DFT results

K2SBr6 in Fm-3m
functional: r2SCAN+rVV10
energy above the hull (EAH): 22 meV atom⁻¹
cohesive energy (E_coh): 2.43 eV/atom
theoretical density: 3.70 g/cm³

ScZrPd4Ga2 in P-6m2
functional: r²SCAN
resistivity ρ at 300 K: 33 μΩ-cm

hexagonal BN (0001)/Nb2O5 (001)
functional: r2SCAN+rVV10 with HSE06 band edges
valence-band edge of BN above that of Nb2O5: 2.49 eV
conduction-band edge of BN above that of Nb2O5: 3.90 eV

SnGeO3 in R-3
functional: r2SCAN+rVV10
rms displacement of Sn along c at 298 K: 0.090 Å
rms thermal displacement of Sn atoms normal to the c axis at 298 K: 0.085 Å
rms displacement of Ge along c at 298 K: 0.102 Å
rms thermal displacement of Ge atoms normal to the c axis at 298 K: 0.060 Å
rms displacement of O along c at 298 K: 0.109 Å
rms thermal displacement of O atoms normal to the c axis at 298 K: 0.076 Å